Computed values

compound	symmetry	system	theory	remark	result
inverse spinel Mg2SnO4	Imma	Al on Sn's site	r²SCAN with HSE06 band edges	further charges may be stable	ZPL position for electron capture by a center of charge 0 2.46 eV; relaxation energy for electron capture in charge state 0 1.27 eV; average phonon energy for electron capture in charge state 0 60 meV; HR factor S, lower limit (e⁻ capture, charge state 0) 21.1; classical barrier height E_b for radiationless electron capture at defect charge 0 0.28 eV; luminescence band maximum for radiative capture of an electron by the defect with charge 0 1.19 eV
SnTe3O8	Ia-3	Er on Te's site	r²SCAN with HSE06 band edges	further charges may be stable	ZPL position for electron capture by a center of charge 0 3.19 eV; relaxation energy for electron capture in charge state 0 1.42 eV; average phonon energy for electron capture in charge state 0 41 meV; HR factor S, lower limit (e⁻ capture, charge state 0) 34.5; classical barrier height E_b for radiationless electron capture at defect charge 0 0.55 eV; luminescence band maximum for radiative capture of an electron by the defect with charge 0 1.77 eV
ordered BaSe0.8S0.2	#71	S vacancy (V_S)	r²SCAN+rVV10 with HSE06 band edges	further charges may be stable	zero-phonon energy for hole capture at a centre of charge +1 1.56 eV; mean phonon energy ħω for hole capture at q = +1 15 meV
InP	-	interstitial Pt atom (Pt_i)	r²SCAN+rVV10 with HSE06 band edges	further charges may be stable	ZPL position for electron capture by a center of charge +1 0.96 eV; relaxation energy for electron capture in charge state +1 0.17 eV; average phonon energy for electron capture in charge state +1 26 meV; HR factor S, lower limit (e⁻ capture, charge state +1) 6.6; classical barrier height E_b for radiationless electron capture at defect charge +1 0.88 eV; luminescence band maximum for radiative capture of an electron by the defect with charge +1 0.78 eV